Calculated properties

Q: What does DFT-r2SCAN give for Hf₂Co in Fd-3m?
A: The net moment is 0.00 μB/atom.

Task: estimate the DFT-r2SCAN result for a (1 0 0)-oriented ScCu₄Sn surface in F-43m.
Answer: work function 3.74 eV

Q: What does DFT-r2SCAN give for NdMgSi₂ in I4₁/amd?
A: The interband ε2 (3 eV) is 19 and the interband ε2 (5 eV) is 7.9.

Q: What does DFT-r2SCAN give for BaMg2Al2N4 in Cm?
A: The elastic constant (C44) is 103 GPa, the elastic constant (C55) is 106 GPa, the elastic constant (C66) is 108 GPa, the elastic constant (C15) is -14.7 GPa, the elastic constant (C25) is 0.1 GPa and the elastic constant (C35) is 10.0 GPa.